Calculated properties

Zn₂OS (space group I-42d, no. 122) by r2SCAN → highest linear electro-optical (Pockels) coefficient 0.66 pm/V, largest EO figure of merit n³r 7.75 pm/V, largest n³r divided by the dielectric constant along the field 0.80 pm/V
L21 Co₂VGa by r2SCAN → Co spin moment 1.12 μ_B, V spin moment 0.01 μ_B
Li₃LaAs₂ (space group P-3m1, no. 164) by PBEsol → lowest zone-centre optic mode frequency (negative when imaginary) 111.0 cm⁻¹
Cu(C₂SO₄F₃)₂·4H₂O (space group P-1, no. 2) by r2SCAN+U+rVV10 → zz component of the Cu electric-field-gradient tensor in its principal axis system -18.5 ×10²¹ V/m², ηQ(Cu) 0.05, magnitude of the Cu quadrupole coupling constant 98.6 MHz, highest NQR transition frequency for Cu 49.3 MHz, zz component of the S electric-field-gradient tensor in its principal axis system 11.1 ×10²¹ V/m², ηQ(S) 0.08